Simulation summary

Formula	Symmetry	Case	Theory	Remark	Result
rhombohedral Sr2RuIrO6	R-3, No. 148	-	DFT-r2SCAN	-	electric field gradient Vzz at Sr 4.05 ×10²¹ V/m²; Sr-site field-gradient asymmetry parameter 0.00; modulus of the strontium nuclear quadrupole coupling e²Qq/h 29.9 MHz; max. NQR freq. (Sr) 4.98 MHz; Ru-site field-gradient asymmetry parameter 0.00
rhombohedral GeSc2STe3	R3m, No. 160	-	LDA (VWN)	-	N(E) within ~0.2 eV of EF 0.271 states/eV per atom
tetragonal NbRu2RhAl2	P4mm, No. 99	Co_Ru defect (14-fold site), 1 of 8 replaced	DFT-HSE06	-	ΔE_sub 1.70 eV
tetragonal ThRuSi3	I4mm, No. 107	-	DFT-r2SCAN	-	electric field gradient Vzz at Th 6.21 ×10²¹ V/m²; Th-site field-gradient asymmetry parameter 0.00; modulus of the thorium nuclear quadrupole coupling e²Qq/h 467 MHz; max. NQR freq. (Th) 140 MHz; electric field gradient Vzz at Ru -5.36 ×10²¹ V/m²; Ru-site field-gradient asymmetry parameter 0.00
rhombohedral In2Al5As4P3	R3m, No. 160	+1% biaxial strain parallel to (0001), zero out-of-plane strain	DFT-r2SCAN	-	wavenumber of the lowest-lying optical phonon at the Brillouin zone centre (negative if imaginary) 35.93 cm^-1; average electronic part of the relative permittivity 8.589; mean long-wavelength refractive index 2.931
Ca2Ge	Pnma	-	DFT-r2SCAN	-	modulus of rigidity (G) 23.6 GPa; Young's modulus 58.8 GPa; Poisson's coefficient ν 0.24; crystallographic density Dx 3.04 g/cm3; bulk modulus of elasticity 37.5 GPa; universal anisotropy index A^U 0.26
monoclinic YMoN3	P2_1/m, No. 11	-	DFT-r2SCAN	-	strongest IR peak position 308 cm^-1; maximum IR mode intensity 1967 km/mol; IR intensity summed over all modes 10136 km/mol; maximum polar-mode LO frequency ωLO 998 cm^-1
alpha-ZnP2O6	-	Zn_i defect	r2SCAN with HSE06 band edges	further charges may be stable	(2+/+) thermodynamic transition level above the valence band edge 5.06 eV; (2+/+) thermodynamic transition level below the conduction band edge 2.02 eV; (+/0) thermodynamic transition level above the valence band edge 5.23 eV; (+/0) thermodynamic transition level below the conduction band edge 1.85 eV
monoclinic NaBa2AcTe4	P2/m, No. 10	-	DFT-HSE06	-	calculated min. direct gap 1.78 eV; calculated band-gap energy (incl. SOC) 1.52 eV; calculated direct band gap with SOC 1.52 eV
MnNbVO6	Cm	-	DFT-HSE06	-	largest unsigned sphere-projected magnetic moment among manganese sites 4.15 Bohr magnetons; largest unsigned sphere-projected magnetic moment among vanadium sites 0.11 Bohr magnetons
cubic CH4	I-43m, No. 217	-	optB88-vdW	-	volume 9.1 Å³ per atom
wolframite-type MgMoO4	-	N_O defect, on the 4g position, fractional coordinates 0.24, 0.12, 0.6	r2SCAN with HSE06 band edges	further charges may be stable	zero-phonon line (ZPL) for electron capture at q = 0 2.24 eV; reorganization energy for electron capture by the q = 0 defect 1.06 eV; average phonon energy for electron capture in charge state 0 77 meV; lower bound on the Huang–Rhys factor S for electron capture in charge state 0 13.8; classical barrier for electron capture by multiphonon emission at a center of charge 0 0.32 eV; peak photon energy emitted if electron capture by the 0 charge state is radiative 1.17 eV